Computed values

Formula; Space group; Functional; Mean distance from the Bi site to its 4 nearest neighbours [Å]
Be2Ge2P3Bi; C2; HSE; 2.547